Ba3SmRu2O9 (space group P63/mmc) by r²SCAN => Pugh's ductility index (B/G) 2.68, longitudinal elastic wave velocity (v_l) 5.32 km/s, sound velocity v_T (shear mode) 2.66 km/s, mean sound speed 2.98 km/s, Debye temperature T_D 360 K, minimum lattice thermal conductivity κ_min 0.97 W/(m·K)
MgCoF5 (space group Immm) by r²SCAN+U => energy above the ground-state hull 87 meV atom⁻¹, calculated density 3.37 g cm⁻³
CsRbOsO4 (space group I-4) by HSE => single-crystal elastic constant C33 17.92 GPa, single-crystal elastic constant C44 2.11 GPa, Voigt-Reuss-Hill Poisson ratio ν_VRH 0.390
RbVP2S7 (space group C2), (10-1) surface, ending in S over P, S, S and RbVS, from the bulk band edges by HSE => surface ionization potential (IP) 6.42 eV
ZrTi3 (space group Pmm2) by r²SCAN => V/N 18.9 Å³/atom
Cu2ZnAlS4 (space group I-42m) by r²SCAN => formation enthalpy -0.79 eV per atom
Cu2BeSnSe4 (space group I-4) by r²SCAN => phononic thermal conductivity κ_ph parallel to the crystallographic a axis at 300 K from the BTE at the r2SCAN level 6.20 W/(m·K), lattice thermal conductivity along the b axis at 300 K (BTE, r2SCAN) 6.20 W/(m·K), κ_ph ∥ c (300 K, BTE, r2SCAN) 6.37 W/(m·K), phonon mean free path at 50% cumulative lattice thermal conductivity at 300 K (BTE, r2SCAN) 108.4 nm, Tr(κ_L)/3 of the isotopically pure material at 300 K (BTE, r2SCAN functional) 6.34 W/(m·K), four-phonon contribution to the total scattering rate of heat-carrying phonons at 300 K (BTE, r2SCAN) 14.3 %
CaHPO4 (space group P1) by r²SCAN shifted to the HSE06 gap => direct absorption edge (α = 1 μm⁻¹) 8.20 eV, theoretical onset energy in excess of the band gap E_g 0.82 eV, direct absorption edge (α = 10 μm⁻¹) 8.88 eV, absorption coefficient at 589 nm from direct transitions 0.00 per μm, ideal PCE at 0.5 μm absorber thickness (direct transitions only) 0.0 %
La2Cu2Ge3 (space group Cmcm) by r²SCAN => shortest Cu–Cu bond length 2.48 Å, Cu–Ge nearest-neighbor distance 2.48 Å, La–Cu nearest-neighbor distance 3.08 Å, La–Ge nearest-neighbor distance 3.10 Å
LaGaTeO6 (space group P312) by r²SCAN => bulk modulus B_0 146 GPa
Fr2VCl6 (space group I4/mmm) by r²SCAN+U+rVV10 => depth of the opposite-spin VBM below the overall VBM 0.42 eV, absolute difference between majority- and minority-spin CBM energies 0.82 eV
(011) KP surface (space group P212121), K-terminated, with K and K beneath by r²SCAN+rVV10 => E_surf 0.33 J/m^2
Hf2ZrBi (space group P4/mmm) by r²SCAN => formation enthalpy -0.16 eV per atom
W2IrAg (space group Pmmm) by MACE-MPA-0 (machine-learned potential) => V/N 15.6 Å³/atom
Ag8Zn2In (space group C2/m) by r²SCAN => stiffness matrix element C44 47.2 GPa, stiffness matrix element C55 15.4 GPa, stiffness matrix element C66 49.1 GPa, stiffness matrix element C15 -10.2 GPa, stiffness matrix element C25 1.1 GPa, stiffness matrix element C35 7.7 GPa
BaSi2TeO8 (space group C2/m) by r²SCAN shifted to the HSE06 gap => refractive index extrapolated to infinite wavelength 1.70, electronic part of the relative permittivity (ε_el) 2.90, refractive index n (λ = 589 nm) 1.72, Δn (long-wavelength limit) 0.064, birefringence value (Δn) at λ = 589 nm 0.073, Abbe number 47
TiNb3S6 (space group P6322) by HSE => minimum electron effective mass m*_e,min over all directions 0.64 m₀, electron effective mass along the heaviest direction 1.1 m₀, electron effective mass m_n* (density of states) 0.57 m₀, 300 K effective density of conduction-band states N_C 1.1e+19 cm⁻³, hole eff. mass 0.23 m₀, m_h* in the lightest direction 0.21 m₀
germanium(001) covered by Ni2In by r²SCAN with HSE06 band edges (remark: this method failed its lab check) => n-SBH 0.61 eV, p-SBH 0.04 eV
Sc2MgHf (space group R3m) by r²SCAN => Sc–Hf nearest-neighbor distance 3.13 Å, shortest Mg–Mg bond length 3.22 Å
(10-1) Sc6GeTe5 surface (space group C2/m), Sc-terminated, with Sc4GeTe5 beneath by r²SCAN => tensile surface stress τ averaged over in-plane directions 1.8 N/m
(100) enargite-type Cu3PSe4 surface, Cu2Se2-terminated, with CuPSe2 beneath, from the bulk band edges by r²SCAN => surface ionization potential (IP) 5.54 eV
Sc2GeTe4 (space group C2/m), interstitial Sc by r²SCAN+rVV10 with HSE06 band edges (remark: further charges may be stable) => (3+/2+) triple donor level above the valence band 0.51 eV, (3+/2+) triple donor level below the conduction band 0.29 eV
beta-MoGe2 (space group I4/mmm), +3% uniaxial strain along [100] by TASK => N(E) within ~0.2 eV of E_F 0.134 states/eV per atom
Hf3ZrO8 (space group P-1), oxygen vacancy diffusion, ion charge: -2, path: the easiest by r²SCAN on a learned potential's paths => diffusion energy barrier 0.80 eV
Al2O3 (space group C2/m) by r²SCAN => avg. Bader charge (Al) 2.58 e, avg. Bader charge (O) -1.72 e
Tb2O2(CO3) (space group Cmcm) by r²SCAN shifted to the HSE06 gap (remark: 4f levels left out) => direct absorption edge (α = 1 μm⁻¹) 6.45 eV, theoretical onset energy in excess of the band gap E_g 0.50 eV, direct absorption edge (α = 10 μm⁻¹) 7.19 eV, absorption coefficient at 589 nm from direct transitions 0.00 per μm, ideal PCE at 0.5 μm absorber thickness (direct transitions only) 0.0 %
MgAu6Zn (space group P4/mmm) by r²SCAN => shortest Au–Au bond length 2.86 Å, Au–Zn nearest-neighbor distance 2.86 Å, Mg–Au nearest-neighbor distance 2.89 Å
LaSnGe (space group Cmcm) by r²SCAN => product of resistivity and electron mean free path along the least favourable axis 98.1 ×10⁻¹⁶ Ω m²
RuPtGa2 (space group P4/mmm) by r²SCAN => Ga 4p electron count per atom (filled states) 2.1, centre of gravity of the occupied Ga 4p states with respect to the Fermi energy -4.84 eV
Be4Te3Se (space group P-4m2), N(Te), Wyckoff position 2f (0.5, 0.5, 0.26), growth conditions most favorable for the defect by r²SCAN with HSE06 band edges => formation energy with the Fermi level at midgap 1.52 eV
Ca3Cu9Al2 (space group Immm) by r²SCAN => 3d-projected local density of states at the Fermi level per eV per calcium atom 0.35, 3d-projected local density of states at the Fermi level per eV per copper atom 0.096, 3p-projected local density of states at the Fermi level per eV per aluminum atom 0.80
ZrAgCu4 (space group F-43m) by MACE-MPA-0 (machine-learned potential) => V/N 14.4 Å³/atom